Calculated properties

Crystal; Symmetry; Method; Result
OsNi3O6; R3, rhombohedral; r2SCAN+U; unit cell volume (hexagonal axes, Z = 3) 303.6 Å³
cubic calcium titanium oxide; -; rigid-ion Morse (force field); "cell volume V 56.97 Å³; number of formula units Z 1; volume per atom 11.39 Å³"